| compound | symmetry | theory | unit cell volume (Z = 4) [Å³] |
|---|---|---|---|
| AlMnRh2 | Fm-3m, No. 225 | r2SCAN meta-GGA | 217.4 |